Computed values

Crystal; Symmetry; Case; Functional; Remark; Result
TaCuAu; P-6m2; -; DFT (r2SCAN); -; "bare Drude plasma energy 4.88 eV; smallest principal value of unscreened ħω_p 3.06 eV; lowest bulk plasmon energy 14.56 eV; LSPR quality factor −ε′/ε″ (λ = 633 nm) 0.03; solar absorptance of an opaque sample 41 %; T_lum (film thickness 10 nm) 13 %"
Mn2Na2S3; C2/c, #15; -; r²SCAN and HSE06; -; highest infrared-active longitudinal optical mode frequency 356 cm⁻¹
AlBaGe2In; P3m1, #156; -; hybrid DFT (HSE06); without LO-TO splitting; highest phonon wavenumber at q = 0 (without LO–TO splitting) 259 cm⁻¹
HfIrPdSc; F-43m, #216; -; DFT (r2SCAN); -; V/N 17.5 Å³/atom
YZr2F11; Ibam; (112) surface, ending in half a plane of F over F; DFT (r2SCAN); -; "height of occupied surface states above the valence-band maximum (VBM) 1.17 eV; depth of empty surface states below the conduction band minimum 0.31 eV; isotropic part of the surface stress tensor (positive for tension) -0.7 N/m"
Ag2In2Se3Te; C2, #5; holes; HSE06 with spin–orbit coupling; -; "Seebeck coefficient α for a doping density of 1e+18/cm³ at 300 K 420 uV/K; Seebeck coefficient α for a doping density of 1e+19/cm³ at 300 K 240 uV/K; Seebeck coefficient α for a doping density of 1e+20/cm³ at 300 K 118 uV/K; Seebeck coefficient α for a doping density of 1e+21/cm³ at 300 K 43 uV/K"
Sr2WMoO6; P21/c; -; r²SCAN+U; -; "largest phonon frequency in the Brillouin zone 813 cm⁻¹; average phonon frequency 315 cm⁻¹; Debye temperature θ_D from the average phonon frequency 604 K; widest gap in the phonon density of states 98 cm⁻¹; zero-point vibrational energy 58.6 meV/atom; specific isochoric heat capacity c_v at T = 298 K 0.364 kJ/(kg K)"
LiDyTe2; P-3m1; -; r²SCAN+rVV10; -; "average QTAIM atomic volume of Li 4.1 Å^3; average QTAIM atomic volume of Dy 17.5 Å^3; average QTAIM atomic volume of Te 45.4 Å^3"
BiFe2O6Sc; R3, #146; -; SevenNet-l3i5 (machine-learned potential); -; "stiffness matrix element C44 57.06 GPa; polycrystalline Poisson's ratio ν (Hill average) 0.314"
Ca4InIr; C2/c, #15; -; DFT (r2SCAN); -; calculated band gap in the presence of spin-orbit coupling 0.00 eV
CaGe2O5; Pbam, #55; -; hybrid DFT (HSE06); -; calculated band gap E_g 4.89 eV
As2P2Ti3Zr; P3m1, #156; -; DFT (r2SCAN); -; "modulus of elasticity in shear 88.3 GPa; Young's modulus 218 GPa; Poisson ratio (ν) 0.23; crystal density 5.44 g/cm3; bulk modulus B 135 GPa; universal anisotropy index A^U 0.50"
CaYPd4Al2; P-6m2; neutral Y vacancy, Y-rich; DFT (r2SCAN); -; "energy of formation with atoms fixed at their unrelaxed positions 3.92 eV; Δμ_tot 0.0 μB"
CuMg6O8Zn; P4/mmm, #123; -; r²SCAN+U; -; "Cu 3d PDOS per atom integrated over occupied states 9.2; copper 3d band centre (filled states only, valence band top at zero) -4.70 eV; Zn 3d PDOS per atom integrated over occupied states 9.9; zinc 3d band centre (filled states only, valence band top at zero) -5.85 eV; O 2p PDOS per atom integrated over occupied states 5.5; oxygen 2p band centre (filled states only, valence band top at zero) -4.02 eV"
HfO4Ti; P2/c, #13; n-type carriers; HSE06 with spin–orbit coupling; -; "Seebeck coefficient α for a doping density of 1e+18/cm³ at 300 K -702 uV/K; Seebeck coefficient α for a doping density of 1e+19/cm³ at 300 K -504 uV/K; Seebeck coefficient α for a doping density of 1e+20/cm³ at 300 K -308 uV/K; Seebeck coefficient α for a doping density of 1e+21/cm³ at 300 K -137 uV/K"
chalcopyrite As2CdSi; -; n-type carriers; HSE06 with spin–orbit coupling; -; "largest ratio of power factor to scattering time at 300 K 11 ×10¹⁰ W/(m K² s); largest ratio of power factor to scattering time at 600 K 43 ×10¹⁰ W/(m K² s); largest ratio of power factor to scattering time at 900 K 84 ×10¹⁰ W/(m K² s)"
Ga2Se5; C2/m, #12; -; r²SCAN+D3(BJ); -; "lattice constant a 12.47 Å; unit-cell parameter b 3.781 Å; unit-cell parameter c 9.121 Å; crystal density 5.087 g/cm3; average nearest-neighbour interatomic distance 2.420 Å; interaxial angle β in the conventional cell 125.8 degrees"
BeBr6Rb4; Cm, #8; -; r²SCAN+rVV10 shifted to the HSE06 gap; -; "refractive index n (λ → ∞) 1.66; clamped-ion dielectric permittivity ε(∞) 2.75; real part of the complex refractive index at 589 nm 1.68; optical birefringence (λ → ∞) 0.011; refractive-index anisotropy at 589 nm 0.012; Abbe's number 38"
SrHfO3(010)/orthorhombic BaTiO3(100); -; -; r²SCAN+rVV10 with HSE06 band edges; -; "valence band step from BaTiO3 to SrHfO3 -0.354 eV; conduction band step from BaTiO3 to SrHfO3 1.87 eV"
NaO7V3; Pmmn, #59; gap: HSE06, wavelength: 193, period: 100, width: 30, height: 150; r²SCAN+U with the gap of HSE06, with independent particles; -; "refractive index n of the film at 193 nm 2.59; film extinction coefficient at 193 nm 0.75"
(110) RuY2Zn4 surface; P4/nmm, #129; terminated by Zn over YRu; DFT (r2SCAN); -; work function 3.71 eV
GaSe2Sn; I4/mcm, #140; -; r²SCAN+rVV10; -; "bare Drude plasma energy 3.45 eV; smallest principal value of unscreened ħω_p 2.46 eV; lowest bulk plasmon energy 16.47 eV; solar absorptance of an opaque sample 61 %; T_lum (film thickness 10 nm) 56 %; width of the hyperbolic region 0.81 eV"
orthorhombic As2Si; -; at 600 K; r²SCAN+rVV10; -; "cubic-to-harmonic force ratio in percent at classical thermal displacements 20; percentage contribution of four-phonon processes to the scattering of heat-carrying phonons 13; coherence contribution to lattice thermal conductivity in percent 1"
Bi2ZnZrO6; R3; Al on Zr's site, in the growth that favours it most; r²SCAN with HSE06 band edges; -; defect formation energy of the -1 charge state for E_F at the valence band edge 2.06 eV